DFT results

Within DFT-HSE06, alpha-lithia (-1% biaxial strain in the (001) plane) is found to have a theoretical lowest direct bandgap of 7.273 eV.
BaCu in P6/mmm, No. 191 was studied in DFT-r2SCAN, where its V/N equals 37 Å3/atom.